Calculated properties

| Crystal | Space group | System | Theory | Remark | Defect formation energy at the valence band maximum (q = +3) [eV] | Defect formation energy at the valence band maximum (q = +2) [eV] | Defect formation energy at the valence band maximum (q = +1) [eV] |
|---|---|---|---|---|---|---|---|
| CuNb13O33 | C2/m | interstitial Cu, in the growth that favours it most | r2SCAN with HSE06 band edges | further charges may be stable; By its imaginary polar vibration the perfect crystal would distort at 0 K, and these numbers are for the undistorted form | -3.15 | -2.42 | -0.48 |